DFT results

SrMnIn2 in P4/nmm by GGA-PBE -> total magnetic moment 0.00 μB/formula unit
HfMnCrO6 in P312 by SCAN+rVV10 (remark: another spin order may be lower) -> total magnetic moment per formula unit 5.00 μB
B20 CrGe in P213 by GGA-PBEsol (remark: other calculations of this phase find no net moment) -> magnetic moment 0.73 μB per formula unit
FeMoSe4Cl in P4/nmm by r2SCAN+rVV10 (remark: another spin order may be lower) -> net moment 0.57 μB/formula unit
Sb4Si3O12 in C2 by r²SCAN -> net magnetic moment 0.00 μB/formula unit
KNi2GeP in Cm by r²SCAN -> net magnetic moment 0.00 μB per formula unit
Y16Hf15AsO56 in R-3m by GGA-PBEsol (remark: the magnetic order is undecided) -> magnetic moment 1.00 μB per formula unit
D019 Co3Pt in P6_3/mmc by r2SCAN+rVV10 -> magnetic moment 6.02 μB/formula unit
Ag2HgGeS4 in I-42m by r2SCAN+rVV10 -> net magnetic moment 0.00 μB per formula unit
Cs2NpCl6 in Fm-3m by PBEsol+SOC (remark: another spin order may be lower) -> total magnetic moment per formula unit 2.66 μB
V12O29 in C2/m by r²SCAN (remark: the magnetic order is undecided) -> total spin moment 2.00 μB per formula unit
CaMgCr4O8 in Pmmn by r²SCAN -> magnetic moment per formula unit 0.00 μB